formula & functional & electron-phonon interaction constant lambda & average distance an electron travels between collisions at room temperature [nm] \\
\hline
A15 Mo$_{3}$Al & r²SCAN & 0.331 & 7.125 \\